{"compound": "Bi12TiO20", "space_group": "I23", "system": "Bi vacancy", "method": "r²SCAN with HSE06 band edges", "unpaired electron number in the q = +2 state": 1, "unpaired electron number in the q = +1 state": 2, "unpaired electron number in the q = 0 state": 1, "unpaired electron number in the q = -1 state": 0.00, "unpaired electron number in the q = -3 state": 0.00}